1. CuY3N (Cmcm): r2SCAN meta-GGA electric field gradient Vzz at Cu 4.31 ×10²¹ V/m², η of the EFG at Cu 0.02, magnitude of CQ(Cu) 22.9 MHz, maximum copper nuclear quadrupole resonance (NQR) frequency 11.5 MHz, electric field gradient Vzz at N 0.85 ×10²¹ V/m², η of the EFG at N 0.48
2. Pd2Pt2SeS3 (P-4m2): r2SCAN meta-GGA DOS(EF) 0.066 per eV per atom
3. SnGaPd4Sc2 (R-3m): r2SCAN meta-GGA DOS at the Fermi level (SOC included) 0.46 per eV per atom
4. Hf10NiSnSb4 (I422): r2SCAN meta-GGA V/N 20.8 Å^3/atom
5. Sc2GaN3 (Cmcm): PET-OMAD-S+D3(BJ) (machine-learned potential) V/N 12.2 Å^3/atom
6. TiAgF6 (P-1), +0.5% biaxial strain in the (001) plane: GGA-PBEsol (remark: without LO-TO splitting) highest phonon wavenumber at q = 0 (without LO–TO splitting) 618 1/cm
7. CoLi3Na2O4 (Pnnm): r2SCAN+U bulk modulus K 77 GPa
8. Ga2S3 (C2221): r2SCAN+rVV10 magnetic moment per atom 0.00 μB/atom
9. GeAs2Se4 (R-3m), holes: HSE06 + SOC maximum PF/τ at room temperature 36 ×10¹⁰ W/(m K² s), maximum PF/τ at 600 K 78 ×10¹⁰ W/(m K² s), maximum PF/τ at 900 K 100 ×10¹⁰ W/(m K² s)
10. Cmcm HfGe2 (021) on top of R-3m NaTmS2 (10-14): r2SCAN+rVV10 (remark: this method failed a lab check: work of separation) work per unit area to separate the interface into two free surfaces 0.544 J m-2
11. Pt4SrAs6 (C2/c): r2SCAN shifted to the HSE06 gap calculated excess of the optical onset over the energy gap 0.33 eV, direct absorption onset at α = 10 μm⁻¹ 1.37 eV, α_dir(589 nm) 33 per μm, ideal solar conversion efficiency of a 0.5 micron thick PV cell without phonon-assisted absorption 9.6 %
12. InCa2SrO (P4/mmm): r2SCAN+rVV10 450 nm reflectance 36 %, 550 nm reflectance 34 %, 633 nm reflectance 28 %, 650 nm reflectance 28 %
13. RhNiYLa (Amm2): r2SCAN meta-GGA ε2^inter(0.5 eV) 37, ε2^inter(0.75 eV) 31, ε2^inter(1 eV) 35, ε2^inter(1.25 eV) 27, ε2^inter(1.5 eV) 28, ε2^inter(2 eV) 23
14. cobaltite (CoAsS), mobile holes (h⁺): r2SCAN + SOC (remark: The undoped crystal's own electrons and holes change the coefficient by 10 μV/K or more up to 10¹⁸ per cm³ at 900 K, and the second set's often at heavier doping and lower temperature too. Those values hang on the gap, and on giving electrons and holes the same relaxation time. r2SCAN usually makes a gap too narrow. HSE06 gives these bands a gap of 1.73 eV) S at carrier concentration 1e+18 cm⁻³ and T = 600 K 730 μV/K, S at carrier concentration 1e+19 cm⁻³ and T = 600 K 531 μV/K, S at carrier concentration 1e+20 cm⁻³ and T = 600 K 335 μV/K, S at carrier concentration 1e+21 cm⁻³ and T = 600 K 153 μV/K
15. Fm-3m PtSn2 (111) on top of P63/mmc Li3As (0001): r2SCAN+rVV10 (remark: this method failed a lab check: work of separation) work per unit area to separate the interface into two free surfaces 1.09 J m-2
16. PdRhScSb (F-43m): r2SCAN meta-GGA dNN(Rh–Sb) 2.81 Å, dNN(Sc–Pd) 2.81 Å, dNN(Sc–Rh) 2.81 Å
17. γ-BiB3O6, temp. 300 K: r2SCAN meta-GGA median mean free path of heat-carrying phonons 10 nm, median vg (heat carriers) 2.4 km s⁻¹, median relaxation time τ of the heat carriers 8.8 ps
18. V2ZnMg2O8 (I-4), temperature: 300, mass of: Zn, mass: 24.3: Boltzmann equation in the hybrid HSE06, with Zn's mass set to 24.3 average lattice thermal conductivity at room temperature from the Boltzmann transport equation (HSE06, mass of one element changed) 1.60 W m-1 K-1, lattice thermal conductivity along the most conductive direction at room temperature from the Boltzmann transport equation (HSE06, atomic mass of one element changed) 1.85 W m-1 K-1, smallest principal value of the HSE06 BTE lattice thermal conductivity tensor at room temperature with the mass of one element artificially altered 1.10 W m-1 K-1, ratio of maximum to minimum directional lattice thermal conductivity at room temperature from the Boltzmann transport equation with HSE06 and a modified atomic mass for one element 1.67, average κL without isotope scattering at room temperature (HSE06 BTE, one element's mass modified) 1.60 W m-1 K-1, mean relative phonon linewidth at room temperature (BTE, HSE06, one element's mass changed) 5.26 %
19. ZnNi2V (P4/mmm): r2SCAN meta-GGA phonon cutoff energy 39 meV
20. NH3 (P213): r2SCAN+rVV10 electric field gradient Vzz at N -7.14 ×10²¹ V/m², η of the EFG at N 0.00, magnitude of CQ(N) 3.53 MHz, maximum nitrogen nuclear quadrupole resonance (NQR) frequency 2.65 MHz, electric field gradient Vzz at H 3.46 ×10²¹ V/m², η of the EFG at H 0.12
21. Pt2Ni2ZrHf2As4 (Pm): r2SCAN meta-GGA mean Bader charge on hafnium atoms 1.75 e, mean Bader charge on zirconium atoms 1.66 e, mean Bader charge on nickel atoms -0.20 e, mean Bader charge on platinum atoms -0.90 e, mean Bader charge on arsenic atoms -0.74 e
22. Al3B2As5 (R3m), biaxial ε∥ = -1.2%, (10-10) plane: HSE06 hybrid DFT lowest Γ-point phonon frequency excluding acoustic modes (imaginary reported as negative) 52.90 1/cm
23. C20H8CoN6S8 (P-1): r2SCAN+rVV10 elastic stiffness constant C11 16.6 GPa, elastic stiffness constant C12 7.7 GPa, elastic stiffness constant C13 12.7 GPa, elastic stiffness constant C22 19.6 GPa, elastic stiffness constant C23 7.7 GPa, elastic stiffness constant C33 33.6 GPa
24. CuZr4P (310) surface (P4/mcc): r2SCAN meta-GGA WF 3.62 eV